r2SCAN+U predicts that Ag₂CuF₄ (I4/mmm, no. 139) has an average net Bader charge per Ag atom of 0.80 e, an average net Bader charge per Cu atom of 1.43 e and an average net Bader charge per F atom of -0.76 e.
r²SCAN gives the (101̄0) facet of YAuGe (P6₃mc, no. 186) (half a plane of Y termination above AuGe) a mean in-plane tensile surface stress of -0.8 N/m.